Cd2RaP2 (P-3m1) by DFT (PBEsol) -> unit-cell volume (Z = 1) 128.8 Å³
GaHf2Sb3 (P-4m2) by DFT (PBEsol) -> conventional cell volume (Z = 1) 129.2 Å³